Simulation summary

At the r2SCAN, against HSE06's band edges level, an Ag(Mg) center in rocksalt MgS shows a defect's acceptor level, above the valence-band top of 1.34 eV, a defect's deepest level, from the nearer band edge of 1.34 eV, a peak of the defect's emission of 1.87 eV and a defect's classical barrier to capture of 1.46 eV.

According to a hydrogen-like model (on r2SCAN+rVV10's band mass), Al on Si's site in Ag2CdSiSe3S (Cm) (remark: a hydrogen-like estimate) has a defect's acceptor level, above the valence-band top of 0.11 eV and a defect's deepest level, from the nearer band edge of 0.11 eV.

At the r2SCAN, against HSE06's band edges level, Cs on Sr's site in Sr2HfO4 (P42/ncm) shows a defect's acceptor level, above the valence-band top of 1.44 eV, a defect's deepest level, from the nearer band edge of 1.44 eV, a peak of the defect's emission of 2.60 eV and a defect's classical barrier to capture of 1.22 eV.